Computed values

With mBEEF, we obtain for cubic TiAl3 a unit cell volume (4 atoms) of 61.40 Å³ and a volume per atom of 15.35 Å³.